Within PET-OMAD-S (machine-learned potential), Ti₂MoVSi₄ (Pmm2, no. 25) is found to have a volume of the unit cell of 112.5 Å³, a number of atoms in the cell of 8 and a volume per atom of 14.07 Å³.
Within LDA, Zr₂Zn (I4/mmm, no. 139) is found to have a volume of the unit cell (Z = 2) of 114.9 Å³ and a volume per atom of 19.15 Å³.
Within r2SCAN+rVV10, Cs₂Na₂NiPdSe₄ (Pmm2, no. 25) is found to have a volume of the unit cell of 279.0 Å³, a number of atoms in the cell of 10 and a volume per atom of 27.90 Å³.
Within PBEsol, Sc₃CoPb₃Ge₂ (P6̄2m, no. 189) is found to have a volume of the unit cell (Z = 1) of 185.6 Å³.
Mn₂Be (I4/mcm, no. 140) was studied in r2SCAN, where its volume of the unit cell equals 140.4 Å³ and its number of atoms in the cell equals 12.
MgAg₂SnS₄ (I4̄2m, no. 121) was studied in WC, where its volume of the unit cell equals 379.6 Å³, its number of formula units Z equals 2 and its volume per atom equals 23.72 Å³.
Within PET-OMat-S (machine-learned potential), MnFePtNi (Cmmm, no. 65) is found to have a volume of the unit cell (Z = 4) of 193.9 Å³.
Within vdW-DF, Au₂Pb₃ (P6₃/mmc, no. 194) is found to have a volume of the unit cell of 299.6 Å³, a number of atoms in the cell of 10 and a volume per atom of 29.96 Å³.
Na4ZrCO6 (C2) was studied in PBE, where its volume of the unit cell (24 atoms) equals 355.4 Å³.
PdCuZn2 (P4/mmm) was studied in r2SCAN, where its volume of the unit cell equals 53.16 Å³ and its number of formula units Z equals 1.
damiaoite (PtIn₂) was studied in LDA, where its volume of the unit cell (Z = 4) equals 250.6 Å³.
Within PBEsol, plutonium monosilicide (Pnma, no. 62) is found to have a volume of the unit cell of 167.4 Å³ and a number of formula units Z of 4.